DFT results

Mg3Be2SSe4 (I-4m2) / r²SCAN / conventional cell volume 432.2 Å³ / number of atoms in the cell 20
AlAgMn6C2 (P4/mmm) / GGA-PBEsol / unit-cell volume 111.4 Å³ / number of formula units Z 1
TlLiO (R-3m) / r2SCAN+D3(BJ) / cell volume V (hexagonal axes, 18 atoms) 270.0 Å³
Sn3Pt2PdZr3 (Imm2) / GGA-PBE / cell volume 394.0 Å³ / number of atoms in the cell 18
Sc7S (Cmcm) / r²SCAN / unit-cell volume 720.0 Å³ / number of atoms in the cell 32 / volume per atom 22.50 Å³
Zn2ScMg (Fm-3m) / HSEsol / cell volume V (16 atoms) 277.0 Å³
Pb4Se3S (P4/mmm) / r2SCAN+rVV10 / cell volume 226.2 Å³ / number of formula units Z 1
TiTeS (P3m1) / r2SCAN+rVV10 / unit cell volume 70.29 Å³ / number of formula units Z 1
PbNa6Br8 (Fm-3m) / r2SCAN+rVV10 / unit cell volume (Z = 4) 1669 Å³ / volume per atom 27.82 Å³
CuFe (R-3m) / EAM (force field) / volume of the unit cell (hexagonal axes) 71.08 Å³ / number of formula units Z 3
IrCuS3 (C2/m) / r²SCAN / cell volume V (Z = 4) 343.1 Å³ / volume per atom 17.16 Å³
Ga3Pd4MgBa2 (P-4m2) / r²SCAN / unit-cell volume (Z = 1) 216.8 Å³